crystal; space group; system; theory; refractive index at 420 nm (for photon energies below the direct gap); refractive-index anisotropy Δn at 420 nm (when below the direct energy gap)
Ba2Mg(BO3)2; R-3m, No. 166; gap: HSE06, wavelength: 420, thickness: 500; r²SCAN with independent particles and HSE06's gap, at 420 nm; 1.822; 0.093